DFT results

At the r2SCAN meta-GGA level, Be₄MgS₅ (P2₁) shows a calculated density of 2.31 g/cm^3, an energy above the lowest-energy combination of other phases of 44 meV/atom and a cohesive energy per atom of 4.44 eV atom⁻¹.